Calculated properties

Interstitial H in clinopyroxene ZnSiO3 (C2/c) was studied in HSE06, where its transition level (+1/-1) above E_v equals 4.44 eV and its transition level (+1/-1) below E_c equals 1.10 eV.

Within r2SCAN, Ca2NaO4Rh (#65) is found to have a DOS effective mass m_d* of the conduction band of 0.92 m₀, an effective conduction band density of states (300 K) of 2.2e+19 cm⁻³, a splitting between the lowest and second-lowest conduction bands of 1.06 eV, a hole mass of 2.1 m₀, a m_dh* of 3.1 m₀ and an effective density of states for holes at T = 300 K of 1.4e+20 cm⁻³.

B2BaS6Te2 (#2) was studied in r2SCAN+rVV10, where its Pugh ratio (K/G) equals 2.76, its longitudinal sound velocity equals 2.94 km s⁻¹, its transverse wave speed c_T equals 1.45 km s⁻¹, its average sound velocity equals 1.63 km s⁻¹, its Debye temperature (Θ_D) equals 163 K and its glass limit of κ_lat equals 0.36 W/(m·K).

Within r2SCAN+rVV10 with HSE06 band edges, Mn_Al in Ag2Al2SeTe3 (#5) (remark: further charges may be stable) is found to have a number of unpaired spins in charge state 0 of 4 and a number of unpaired spins in charge state -1 of 5.

Cd_Zn (site 2 of 2) in AuSr2Zn3 (#69) (substituted fraction x = 1/18) was studied in r2SCAN, where its cell length a equals 8.558 Å, its cell parameter along the b axis equals 9.067 Å, its c lattice constant equals 15.63 Å, its average of the 3 shortest interatomic distances from the doping site equals 2.711 Å and its atomic volume change ΔΩ/Ω_0 equals 0.865 %.

Within HSEsol, PbCdUO6 (Cmmm) is found to have a calculated min. direct gap of 1.80 eV, a crystal density of 8.72 g/cm³ and an energy above the convex hull of competing phases of 34 meV atom⁻¹.

Within LDA, Zn2SSe (P-4m2) is found to have a mean atomic volume of 20.2 Å³/atom.

Within r2SCAN with HSE06 band edges, Mg on Y's site in KBaYSi2O7 (P21/c) (remark: further charges may be stable) is found to have a FWHM at 300 K of the luminescence from electron capture by a centre of charge 0 of 0.83 eV.

Within r2SCAN+rVV10, Li3Se8Sn4 (#12) is found to have a compression modulus of 45 GPa.

Within r2SCAN with spin–orbit coupling, n-type conduction in As2Te5 (#12) (remark: The undoped crystal's own electrons and holes change the coefficient by 10 μV/K or more up to 10²⁰ per cm³ at 300 K, up to 10²⁰ at 600 K and up to 10²⁰ at 900 K, and the second set's often at heavier doping and lower temperature too. Those values, of which some even have their sign reversed, hang on the overlap, and on giving electrons and holes the same relaxation time. r2SCAN can close a real gap. HSE06 gives these bands no gap) is found to have a thermoelectric power (TEP) at 600 K with doping of 1e+18 per cubic centimetre of -4 μV/K, a thermoelectric power (TEP) at 600 K with doping of 1e+19 per cubic centimetre of -12 μV/K, a thermoelectric power (TEP) at 600 K with doping of 1e+20 per cubic centimetre of -77 μV/K and a thermoelectric power (TEP) at 600 K with doping of 1e+21 per cubic centimetre of -61 μV/K.

Within r2SCAN+rVV10, a (0001)-oriented BiInS2 surface (#166) (outermost layer a half-occupied layer of S, subsurface In and, on the other side, outermost layer a half-occupied layer of S, subsurface Bi) is found to have an average surface energy of 0.98 J/m^2 and a mean direction-averaged surface stress (tensile positive) of 0.0 N/m.

Be3Fe (#123) (under uniaxial strain of -1.6% in the [110] direction) was studied in r2SCAN+SOC (remark: not the ground state), where its magnetic moment equals 0.00 μ_B/atom.

The (10-2) surface of NaBC6H3F5 (P21) (ending in F over H) was studied in r2SCAN+rVV10, where its surface energy γ equals 0.19 J/m^2.

MgNi4O8 (#166) (temperature: 300, mass of: O, mass: 32.0) was studied in Boltzmann equation in r2SCAN+U, with O's mass set to 32, where its average frequency-normalised phonon broadening at 300 K from Boltzmann transport in r2SCAN+U with a modified mass for one element equals 0.61 %, its relative coherence contribution to the lattice thermal conductivity at 300 K (BTE, r2SCAN+U, mass of one element modified) equals 1.11 %, its ratio of four-phonon to total scattering for heat-transporting modes at T = 300 K in an r2SCAN+U BTE calculation with the mass of one atomic species altered equals 2.7 % and its κ-weighted median phonon MFP at 300 K with mass substitution on one element (Boltzmann transport, r2SCAN with Hubbard U) equals 57.5 nm.

Within HSE06, Ca2Cl7Rb3 (#139) is found to have a calculated min. direct gap of 6.50 eV and a calculated SOC-corrected band gap of 6.33 eV.

Within r2SCAN, Au6InY (#12) is found to have a ΔE_f of -0.43 eV atom⁻¹.

Mg2In6Sn (P-1) was studied in linear response in r2SCAN, where its electron-phonon coupling strength equals 1.03.

The (001) surface of Ba3GeO5 (P4/ncc) (ending in half a plane of Ba over O) was studied in r2SCAN, where its surface energy γ equals 1.05 J/m^2.

the Cu3Bi/a-ZrO2 interface was studied in r2SCAN (remark: a learned potential made the glass; this method failed a lab check: effective work function on HfO₂), where its effective workfunction Φ_eff equals 4.230 eV.

Cs2GeI2Cl4 (I4/mmm) was studied in r2SCAN+rVV10, where its energy above the ground-state hull equals 29 meV atom⁻¹, its E_coh equals 2.99 eV atom⁻¹, its crystal density equals 4.12 g/cm³ and its formation energy E_f calculated with spin–orbit coupling (SOC) equals -1.454 eV atom⁻¹.

Within MACE-MPA-0 (machine-learned potential), CuIr3Mn4Rh4Si4 (#215) is found to have a mean atomic volume of 13.3 Å³/atom.

B2O7Si2 (#150) was studied in HSE06, where its calculated min. direct gap equals 7.64 eV.

Within r2SCAN+U, BiNiO6Ta (#102) is found to have a mean atomic volume of 12.0 Å³/atom.

half-Heusler GeHfPt was studied in r2SCAN, where its mean atomic volume equals 19.3 Å³/atom.